{"compound": "AuCsS2", "space_group": "P4/mbm", "method": "r2SCAN+rVV10", "minimum gold–sulfur bond distance d_min [Å]": 2.37, "minimum cesium–sulfur bond distance d_min [Å]": 3.57}
{"compound": "Cu2NiPt9", "space_group": "P4/mmm", "method": "DFT-r2SCAN", "minimum nickel–platinum bond distance d_min [Å]": 2.72, "NN Pt–Pt separation [Å]": 2.72, "minimum platinum–copper bond distance d_min [Å]": 2.73}